Calculated properties

Calculations on a (211)-oriented surface of tetragonal PdTi9O20 [I-4] (on: cation) with r2SCAN yield an adsorption energy of H2O on a metal or metalloid ion of -1.36 eV, an adsorption energy of NH3 on a metal or metalloid ion of -2.07 eV and an adsorption energy of H2O on a metal or metalloid ion less that of NH3 of 0.70 eV.

With r2SCAN+U, we obtain for a (10-3)-oriented surface of triclinic Ni9O10 [P-1] an adsorption energy of H2O on a metal or metalloid ion of -0.75 eV, an adsorption energy of NH3 on a metal or metalloid ion of -0.97 eV and an adsorption energy of H2O on a metal or metalloid ion less that of NH3 of 0.22 eV.